Computed values

Q: What does HSE06 give for Ti3Au2NiInAl2 (#38)?
A: The unit cell volume (18 atoms) is 290.3 Å³ and the volume per atom is 16.13 Å³.

Task: estimate the r²SCAN+rVV10 result for ordered PbZr0.2Ti0.8O3 (#75).
Answer: unit cell volume 326.0 Å³ and number of atoms in the cell 25